Compound	Symmetry	System	Method	Remark	Result
Ba2Si5N8	Pmn21	N on Si's site, site 2a at 0 0.95 0.69	r2SCAN with HSE06 band edges	further charges may be stable	number of unpaired spins in charge state +1 0.00; number of unpaired spins in charge state 0 1; number of unpaired spins in charge state -1 0.00
InGaP2(110) contacted by lanthanum monogermanide	-	-	r2SCAN with HSE06 band edges	this method failed its lab check	barrier height ΦBn 0.76 eV; barrier height ΦBp 0.97 eV
KNiO2	C2/m, No. 12	-	r2SCAN+U	the magnetic order is undecided	largest local moment 0.83 μ_B; saturation magnetisation μ_0M_s 0.17 T; magnetic energy difference ΔE = E_other − EFM (lowest-energy other order) -0.2 meV per magnetic atom
Ga3MnNa3O8	R-3m, No. 166	-	r2SCAN+U	-	me* in the ab plane 1.4 m₀; c-axis electron effective mass 2.9 m₀
Cu3Ga2Y	P63/mmc, No. 194	neutral Cu vacancy (12-fold site), pure-element reservoirs, 36-atom supercell	DFT (PBEsol)	-	defect formation energy 1.36 eV
AuHfPd	I4mm, No. 107	-	r2SCAN meta-GGA	-	ΔEf -0.81 eV/atom
nickel(II) metavanadate	P-31m, No. 162	-	HSE06 hybrid DFT	-	high-frequency dielectric constant ε∞ 7.85; optical index n 2.80; birefringence 0.676; below-gap reflectance 0.225; αe 14.6 Å³ per formula unit
copper(111) on top of bismuth oxide (010)	-	-	r2SCAN+rVV10	-	equilibrium interfacial distance d0 1.96 angstrom
ditin trioxide	R-3, No. 148	-	r2SCAN+rVV10	-	shear modulus μ 23.6 GPa; Young modulus 59.0 GPa; Poisson's ratio 0.25; ρ_calc 5.64 g/cm^3; bulk modulus −V(∂P/∂V) 23.5 GPa; universal anisotropy 6.6
CrPd4	-	(001) film, about 8 Å thick, with Mo for the outermost Cr	DFT (PBEsol)	-	average DOS within approximately ±0.2 eV of the Fermi level 1.001 states/eV per atom; spin polarization ratio near the Fermi energy 9.53 %; maximum local spin moment 3.082 μ_B
RbLiNpSe3	Cmcm	-	r2SCAN+rVV10	-	m*h,a 1.2 m₀; hole effective mass along c 3.1 m₀
NH4At	Imm2	-2% biaxial strain in the (001) plane	r2SCAN meta-GGA	without LO-TO splitting	highest-frequency Γ mode without LO–TO splitting 3403 cm^-1
silver sesquioxide	Fdd2, No. 43	Ag interstitial	r2SCAN with HSE06 band edges	-	(+/2+) charge transition level above the VBM 1.47 eV; (+/2+) charge transition level below the CBM 0.28 eV
lithium antimonide (100) [Fm-3m]/magnesium ditelluride (100) [Pa-3] interface	-	-	r2SCAN+rVV10	-	work of separation W_sep 0.850 J/m2; d_min (film–substrate) 2.66 angstrom; interface dipole barrier -2.10 eV
Tl2NpO2Cl4	C2/m	-	r2SCAN+rVV10	-	ΔEf -1.94 eV/atom
Bi4Pt3Sr3	I-43d, No. 220	-	r2SCAN+rVV10	-	atomic volume 27.3 Å³/atom
CaGe2Pd4Y	P-6m2, No. 187	-	r2SCAN meta-GGA	-	4d orbital population per Y atom (occupied states) 1.9; EF-referenced center of mass of the occupied Y 4d partial DOS -2.78 eV; 4d orbital population per Pd atom (occupied states) 9.3; EF-referenced center of mass of the occupied Pd 4d partial DOS -3.38 eV; 4s orbital population per Ge atom (occupied states) 1.5; EF-referenced center of mass of the occupied Ge 4s partial DOS -8.96 eV
AgInPdZn	F-43m, No. 216	-	r2SCAN meta-GGA	-	bulk modulus B0 119 GPa
ScNi3Ge2	P63/mmc	-	r2SCAN meta-GGA	-	4p orbital population per Ge atom (occupied states) 3.2; EF-referenced center of mass of the occupied Ge 4p partial DOS -3.90 eV
RhSSb	P213, No. 198	-	HSE06 hybrid DFT	-	theoretical band-gap energy 1.50 eV
Hf4PTe5	C2/m	-	r2SCAN+rVV10	-	reflectance at 450 nm 37 %; reflectance at 550 nm 46 %; reflectance at 633 nm 49 %; reflectance at 650 nm 50 %
Ba3Ga2Pd3SiZn3	Cm, No. 8	-	DFT (PBEsol)	-	average DOS within approximately ±0.4 eV of the Fermi level 0.597 states/eV per atom; maximum zone-centre phonon frequency ω_max of the modelled cell 306.6 cm^-1
amorphous Ni0.62Zr0.25Si0.13	-	-	r2SCAN meta-GGA	a learned potential made the glass	density d 7.71 g/cm^3
Bi2Ge2Mg7	P-4m2, No. 115	-	r2SCAN meta-GGA	-	average sound velocity vm 2.88 km s⁻¹; longitudinal sound velocity along the fastest direction 4.51 km s⁻¹; lowest elastic wave velocity along any direction 2.42 km s⁻¹; characteristic acoustic impedance of the polycrystalline material 18.9 MRayl; Cahill minimum thermal conductivity κ_min at 300 K 0.58 W/mK
Mg2SnSiAs4	I-4	-	HSE06 hybrid DFT	-	atomic volume 25.5 Å³/atom
KMgRhCl6	P312	-	r2SCAN+rVV10	-	shear modulus μ 11.3 GPa; Young modulus 29.3 GPa; Poisson's ratio 0.30; ρ_calc 2.71 g/cm^3; bulk modulus −V(∂P/∂V) 21.5 GPa; universal anisotropy 1.3
CrPd3Ti4	P4/mmm, No. 123	-	r2SCAN meta-GGA	-	first-neighbor distance r(Ti–Cr) 2.60 angstrom; first-neighbor distance r(Ti–Pd) 2.73 angstrom
BiGaO2S	P4mm	-	r2SCAN meta-GGA	signs depend on the cell's orientation	piezoelectric coefficient d15 51.4 pC/N; piezoelectric coefficient d31 0.4 pC/N; piezoelectric coefficient d33 7.9 pC/N
AuLaSnSr	F-43m, No. 216	-	r2SCAN meta-GGA	-	density of states at the Fermi energy including spin-orbit interaction 0.06 per eV per atom
FeMn3Na3S8	R-3m, No. 166	-	r2SCAN meta-GGA	-	ΔEf -0.96 eV/atom
CaO4Zn3	Cm, No. 8	Zn vacancy, 2a site (0.24, 0, 0.89), most favorable growth conditions for the defect	r2SCAN with HSE06 band edges	further charges may be stable	formation energy (charge +4, Fermi level at VBM) 2.20 eV; formation energy (charge +3, Fermi level at VBM) 1.94 eV; formation energy (charge +2, Fermi level at VBM) 2.20 eV; formation energy (charge 0, Fermi level at VBM) 3.69 eV; formation energy (charge -1, Fermi level at VBM) 4.65 eV; formation energy (charge -2, Fermi level at VBM) 6.32 eV
Br8H2NaOs	C2/m, No. 12	-	HSE06 hybrid DFT	-	theoretical minimum direct energy gap 1.50 eV